Computed values

crystal & space group & case & functional & result \\
\hline
orthorhombic PtRh$_2$Zn & Cmmm & - & GGA-PBEsol & lowest q = 0 optical phonon frequency ν$_{opt}$ (minus sign if imaginary) 76.03 cm-1 \\
rhombohedral BiS$_2$Tl & R-3m & under 2 GPa & GGA-PBEsol & lowest q = 0 optical phonon frequency ν$_{opt}$ (minus sign if imaginary) 49.64 cm-1 \\
CrB-type ScSi & Cmcm & -3% axial strain along [010] at fixed cross-section & CHGNet 0.3.0 (machine-learned potential) & lowest q = 0 optical phonon frequency ν$_{opt}$ (minus sign if imaginary) 69.38 cm-1 \\
monoclinic Cd$_2$HgMg$_2$SeTe$_4$ & Cm & - & PET-MAD-S 1.6+D3(BJ) (machine-learned potential) & lowest q = 0 optical phonon frequency ν$_{opt}$ (minus sign if imaginary) 17.46 cm-1 \\
rhombohedral Hg$_2$Mg$_3$Te$_5$ & R3m & under 4 GPa & r²SCAN & lowest q = 0 optical phonon frequency ν$_{opt}$ (minus sign if imaginary) 12.96 cm-1 \\
NaAg4Br5 & I4/mmm & - & GGA-PBEsol & lowest q = 0 optical phonon frequency ν$_{opt}$ (minus sign if imaginary) 19.23 cm-1 \\
cubic F$_6$MnZr & Fm-3m & (001) plane strained biaxially by +1%, remaining dimensions unchanged & GGA-PBEsol & lowest q = 0 optical phonon frequency ν$_{opt}$ (minus sign if imaginary) 45.25 cm-1 \\
rhombohedral MoPd$_3$ & R-3m & +2.25% [1-100]/[11-20] shear strain & SevenNet-l3i5 (machine-learned potential) & lowest q = 0 optical phonon frequency ν$_{opt}$ (minus sign if imaginary) 56.33 cm-1 \\
tetragonal O$_2$YZr & P4/mmm & - & GGA-PBEsol & lowest q = 0 optical phonon frequency ν$_{opt}$ (minus sign if imaginary) -143.1 cm-1 \\
tetragonal AsBa$_2$Cl & P4/mmm & - & r²SCAN & lowest q = 0 optical phonon frequency ν$_{opt}$ (minus sign if imaginary) 38.27 cm-1 \\
rhombohedral As$_4$CdIn$_4$Se & R3m & - & GGA-PBEsol & lowest q = 0 optical phonon frequency ν$_{opt}$ (minus sign if imaginary) 28.68 cm-1; average κ$_L$ at room temperature 10.14 W/m-K; κ$_L$ perpendicular to c at room temperature 10.98 W/m-K; orientation-averaged phonon thermal conductivity at room temperature for isotopically pure material 10.21 W/m-K \\
cubic Ca$_2$HgPb & Fm-3m & same cell size and shape as Ca$_2$HgGe & MACE-MPA-0 (machine-learned potential) & lowest q = 0 optical phonon frequency ν$_{opt}$ (minus sign if imaginary) 72.38 cm-1 \\
LuCu4Au & F-43m & - & r²SCAN & lowest q = 0 optical phonon frequency ν$_{opt}$ (minus sign if imaginary) 92.69 cm-1 \\
rhombohedral La$_4$O$_{12}$Ti$_3$ & R-3 & +0.75% equibiaxial strain in (0001) & GGA-PBEsol & lowest q = 0 optical phonon frequency ν$_{opt}$ (minus sign if imaginary) 85.16 cm-1; average electronic part of the relative permittivity 6.098; static refractive index n(0) averaged over directions 2.469; birefringence Δn (n$_e$ − n$_o$) -0.172 \\
rhombohedral HgSSeZn & R3m & -1.5% equibiaxial strain in (0001) & r²SCAN & lowest q = 0 optical phonon frequency ν$_{opt}$ (minus sign if imaginary) 17.98 cm-1 \\
trigonal CsS$_2$Sc & P-3m1 & - & LDA & lowest q = 0 optical phonon frequency ν$_{opt}$ (minus sign if imaginary) 64.27 cm-1 \\
monoclinic Pb$_6$S$_5$ & C2/m & -1% equibiaxial strain in (001) & PET-OMAD-S (machine-learned potential) & lowest q = 0 optical phonon frequency ν$_{opt}$ (minus sign if imaginary) 35.66 cm-1 \\
cubic Mg$_2$NiPd & Fm-3m & same cell size and shape as Mg$_2$NiCu & LDA & lowest q = 0 optical phonon frequency ν$_{opt}$ (minus sign if imaginary) 141.5 cm-1 \\
K3ScCl6 & R-3 & +0.8% uniaxial strain along [0001] & HSE & lowest q = 0 optical phonon frequency ν$_{opt}$ (minus sign if imaginary) 53.73 cm-1 \\
cubic AgCdH$_6$Ir & F-43m & - & r²SCAN & lowest q = 0 optical phonon frequency ν$_{opt}$ (minus sign if imaginary) -349.7 cm-1 \\
cubic GaIrRhZn & F-43m & (110) plane strained biaxially by +3%, remaining dimensions unchanged & GGA-PBEsol & lowest q = 0 optical phonon frequency ν$_{opt}$ (minus sign if imaginary) 131.0 cm-1 \\
A15 Cr$_3$Si & - & (111) plane strained biaxially by -3%, remaining dimensions unchanged & GGA-PBEsol & lowest q = 0 optical phonon frequency ν$_{opt}$ (minus sign if imaginary) 232.4 cm-1 \\
monoclinic Pb$_6$S$_3$SeTe$_2$ & C2/m & +1.8% [010]/[100] shear strain & r²SCAN & lowest q = 0 optical phonon frequency ν$_{opt}$ (minus sign if imaginary) -33.84 cm-1 \\
orthorhombic N$_2$Ti$_3$Zr & Imma & - & r²SCAN & lowest q = 0 optical phonon frequency ν$_{opt}$ (minus sign if imaginary) 68.79 cm-1 \\
trigonal Al$_2$LuMgPt$_2$ & P-3m1 & - & GGA-PBEsol & lowest q = 0 optical phonon frequency ν$_{opt}$ (minus sign if imaginary) 79.22 cm-1 \\
cubic AuNi$_4$Sc & F-43m & uniaxially strained by +3.6% along [111] & SOGGA & lowest q = 0 optical phonon frequency ν$_{opt}$ (minus sign if imaginary) 107.8 cm-1 \\
NiPtPd8Bi2 & C2/m & - & GGA-PBEsol & lowest q = 0 optical phonon frequency ν$_{opt}$ (minus sign if imaginary) 71.29 cm-1 \\
orthorhombic HfNi$_4$Si$_4$Ta & Cmmm & under 10 GPa & GGA-PBEsol & lowest q = 0 optical phonon frequency ν$_{opt}$ (minus sign if imaginary) 100.0 cm-1 \\
tetragonal AuCs$_5$O$_2$Te & P4/mmm & - & r²SCAN & lowest q = 0 optical phonon frequency ν$_{opt}$ (minus sign if imaginary) 33.46 cm-1 \\
rhombohedral Na$_2$O$_6$TeTi & R3 & -2.4% equibiaxial strain in (0001) & GGA-PBEsol & lowest q = 0 optical phonon frequency ν$_{opt}$ (minus sign if imaginary) 156.9 cm-1 \\
trigonal Bi$_2$S$_6$Sr & P-31m & uniaxially strained by +2% along [1-100] & GGA-PBEsol & lowest q = 0 optical phonon frequency ν$_{opt}$ (minus sign if imaginary) -27.93 cm-1 \\
Mo2CSi & P63/mmc & - & PET-OMAD-S (machine-learned potential) & lowest q = 0 optical phonon frequency ν$_{opt}$ (minus sign if imaginary) 91.10 cm-1 \\